[DFT (r2SCAN)] WZrO₄F₂ (P1): volume = 15.5 A^3/atom